Simulation summary

When a film of NbPd₃(001) on FeCo(110) is calculated with r²SCAN+rVV10, the work of separation is 4.65 J/m², the shortest distance across is 2.49 Å and the contact potential is -0.228 eV.
When a film of K₂Pt(111) on InGaSb₂(100) [zincblende (110)] is calculated with r²SCAN+rVV10, the work of separation is 0.462 J/m², the shortest distance across is 2.56 Å and the interface dipole is -2.25 eV.
When a film of K₂PdCl₆(100) on BaSnO₃(100), fit 2 is calculated with r²SCAN+rVV10, the work of separation is 0.527 J/m², the shortest distance across is 2.62 Å and the interface dipole is -1.19 eV.
We ran r²SCAN+rVV10 on a film of In(101) on Ta₃B₂(110), fit 2 and found that its work of separation is 3.08 J/m², its shortest distance across is 2.91 Å and its contact potential is -0.928 eV.
When Mo(110) on a wolframite-type MgWO₄(1̄11) substrate is calculated with r²SCAN+rVV10 (remark: this method failed a lab check: a work of adhesion's change between two substrates), the work of separation is 1.76 J/m², the work of adhesion (at most twice the metal's surface energy) is 1.76 J/m² and the contact angle is 118 degrees.
When a film of Mg(101̄1) on ZrSi₂(021) is calculated with r²SCAN+rVV10, the work of separation is 1.91 J/m², the shortest distance across is 2.59 Å and the contact potential is -1.03 eV.
We ran r²SCAN+rVV10 on a film of KCl(100) on K₂UO₄(001) and found that its work of separation is 0.481 J/m², its shortest distance across is 2.81 Å and its interface dipole is 0.979 eV.
When a film of SrSiO₃(101̄) on Ge₂Sb₂Te₅(0001) is calculated with r²SCAN+rVV10, the work of separation is 0.295 J/m², the shortest distance across is 2.96 Å and the interface dipole is -0.0537 eV.
We ran r²SCAN+rVV10 on a film of TaSb₂(201̄) on TiAl₃(112) and found that its work of separation is 1.92 J/m², its shortest distance across is 2.65 Å and its contact potential is 0.65 eV.
We ran r²SCAN+rVV10 on a film of TiAlN₂(001) [rock salt (100)] on MnAl(101) and found that its work of separation is 2.46 J/m², its shortest distance across is 2.17 Å and its contact potential is -3.05 eV.
We ran r²SCAN+rVV10 on a film of Zn(0001) on InSb(110) (remark: this method failed a lab check: work of separation) and found that its work of separation is 0.517 J/m².
When a film of Ba₃SnO(100) on V₂MoO₈(010) is calculated with r²SCAN+rVV10 (remark: this method failed a lab check: work of separation), the work of separation is 3.13 J/m².
We ran r²SCAN+rVV10 on a film of 4H SiC(112̄0) on Ta₂O₅(100) and found that its work of separation is 2.46 J/m², its shortest distance across is 1.67 Å and its interface dipole is -0.27 eV.
When Pd(111) on a B-terminated aluminium diboride-type ScB₂(0001) substrate is calculated with r²SCAN+rVV10 (remark: this method failed its lab check), the work of separation is 4.85 J/m², the work of adhesion (at most twice the metal's surface energy) is 3.78 J/m² and the contact angle is 0 degrees.
We ran r²SCAN+rVV10 on a film of Rh(100) on NbRh₃(100), fit 2 and found that its work of separation is 6.68 J/m², its shortest distance across is 2.70 Å and its contact potential is 0.249 eV.
When a film of CoSi₂(110) on YFeO₃(100) is calculated with r²SCAN+rVV10 (remark: this method failed a lab check: work of separation), the work of separation is 2.14 J/m².
We ran r²SCAN+rVV10 on TaOsSe₄ in bilayer form (remark: this method failed a lab check: work of separation) and found that its work of separation is 0.354 J/m².
When a film of Ba₂ZnBi₂(010) on triclinic HfZrO₄(001) [baddeleyite (001)] is calculated with r²SCAN+rVV10, the work of separation is 1.03 J/m², the shortest distance across is 2.67 Å and the interface dipole is -1.11 eV.
When a film of bcc W(110) on CdZnTe₂(100) [zincblende (110)] is calculated with r²SCAN+rVV10 (remark: this method failed a lab check: work of separation), the work of separation is 1.86 J/m².
We ran r²SCAN+rVV10 on a film of RbDyO₂(0001) on FeAs₂(001) and found that its work of separation is 0.40 J/m², its shortest distance across is 3.54 Å and its interface dipole is -3.16 eV.
When a film of YZn(110) on Pd₃B(010) is calculated with r²SCAN+rVV10, the work of separation is 3.77 J/m², the shortest distance across is 2.42 Å and the contact potential is -0.735 eV.
We ran r²SCAN+rVV10 on a film of BaS₃(100) on LaOCl(001) and found that its work of separation is 0.455 J/m², its shortest distance across is 2.95 Å and its interface dipole is -0.199 eV.
We ran r²SCAN+rVV10 on a film of cubic CdS(100) on InPS₄(100) and found that its work of separation is 0.59 J/m², its shortest distance across is 2.10 Å and its interface dipole is 0.00 eV.
When a film of SnS₂(0001) on Zn₂SnO₄(101) [spinel (111)] is calculated with r²SCAN+rVV10, the work of separation is 0.598 J/m², the shortest distance across is 2.21 Å and the interface dipole is -0.0122 eV.
When a film of V₂AlC(0001) on ZrCoBi(110) is calculated with r²SCAN+rVV10 (remark: this method failed a lab check: work of separation), the work of separation is 3.73 J/m².
When a film of SrZn₂As₂(0001) on MnTe(0001) is calculated with r²SCAN+rVV10, the work of separation is 0.34 J/m², the shortest distance across is 2.90 Å and the interface dipole is -0.08 eV.
We ran r²SCAN+rVV10 on a film of cubic GeTe(100) on PtP₂(100) and found that its work of separation is 1.67 J/m², its shortest distance across is 2.42 Å and its interface dipole is -1.02 eV.
When LiNH₃I in bilayer form is calculated with r²SCAN+rVV10, the work of separation is 0.291 J/m², the shear stiffness is 12.0 GPa/nm and the gap between the layers' outermost nuclei is 0.789 Å.
When a film of Si₂N₂O(010) on CaPtF₆(011̄2) is calculated with r²SCAN+rVV10, the work of separation is 1.34 J/m², the shortest distance across is 1.62 Å and the interface dipole is -0.889 eV.
We ran r²SCAN+rVV10 on Pt(001) on a wurtzite-type GaN(112̄0) substrate (remark: this method failed its lab check) and found that its work of separation is 2.63 J/m², its work of adhesion (at most twice the metal's surface energy) is 2.63 J/m² and its contact angle is 87 degrees.
When a film of SnO(001) on SrSe(100) is calculated with r²SCAN+rVV10, the work of separation is 0.277 J/m², the shortest distance across is 3.54 Å and the interface dipole is 0.176 eV.
We ran r²SCAN+rVV10 on P4/nmm SnO(001) on R-3m SnSb2Te4(0001) and found that its work of separation is 0.287 J/m², its shortest distance across is 3.95 Å and its interface dipole is -0.276 eV.